DFT results

Task: estimate the DFT-r2SCAN result for Sr3LaZn4 (P4/mmm).
Answer: interband contribution to ε2 at 3 eV 5.1 and interband contribution to ε2 at 5 eV 4.8